- rhombohedral Sc$_2$CSe (R$\bar{3}$m, #166): r2SCAN cell volume (hexagonal axes, 12 atoms) 196.0 Å³